Computed values

## Zr6IrN [P-1]
r2SCAN results
DOS at the Fermi level (SOC included): 0.53 per eV per atom
spin-orbit-corrected cohesive energy E_coh: 6.32 eV per atom

## Mg8IrAg2 [C2/m]
r2SCAN results
DOS at the Fermi level (SOC included): 0.34 per eV per atom

## RuIr2Zn [P4/mmm]
r2SCAN results
DOS at the Fermi level (SOC included): 0.59 per eV per atom
spin-orbit-corrected cohesive energy E_coh: 5.21 eV per atom

## hexagonal AcAg2 [P6/mmm, no. 191]
r2SCAN results
DOS at the Fermi level (SOC included): 0.55 per eV per atom

## orthorhombic ordered Sr0.75Ca0.25Sn4 [Imm2, no. 44]
r2SCAN results
DOS at the Fermi level (SOC included): 0.51 per eV per atom

## orthorhombic ZnPtRh2O6 [Cmmm, no. 65]
r2SCAN results
DOS at the Fermi level (SOC included): 0.53 per eV per atom
spin-orbit-corrected cohesive energy E_coh: 4.39 eV per atom

## rhombohedral Hf4MnIr2 [R-3m, no. 166]
r2SCAN results
DOS at the Fermi level (SOC included): 0.56 per eV per atom
spin-orbit-corrected cohesive energy E_coh: 6.40 eV per atom

## tetragonal Fe2Pt9Cu [P4/mmm, no. 123]
r2SCAN results
DOS at the Fermi level (SOC included): 0.75 per eV per atom
spin-orbit-corrected cohesive energy E_coh: 5.18 eV per atom

## Cs3AgSn2Cl9 [P-3m1]
r2SCAN+rVV10 results
DOS at the Fermi level (SOC included): 0.24 per eV per atom

## triclinic Ti2Ta4Nb5 [P-1, no. 2]
r2SCAN results
DOS at the Fermi level (SOC included): 1.36 per eV per atom
spin-orbit-corrected cohesive energy E_coh: 6.45 eV per atom

## rhombohedral Cu3Sn [R-3m, no. 166]
r2SCAN results
DOS at the Fermi level (SOC included): 0.26 per eV per atom

## monoclinic Ta2PdSe7 [C2/m, no. 12]
r2SCAN+rVV10 results
DOS at the Fermi level (SOC included): 0.10 per eV per atom

## tetragonal SrCaNi8Sn4 [I422, no. 97]
r2SCAN results
DOS at the Fermi level (SOC included): 0.63 per eV per atom

## monoclinic ordered HfGe0.5Si0.5 [P2_1/m, no. 11]
r2SCAN results
DOS at the Fermi level (SOC included): 0.20 per eV per atom

## HfCuGe [Pnma]
r2SCAN results
DOS at the Fermi level (SOC included): 0.40 per eV per atom

## Au3InGaSn [P21/m]
r2SCAN results
DOS at the Fermi level (SOC included): 0.30 per eV per atom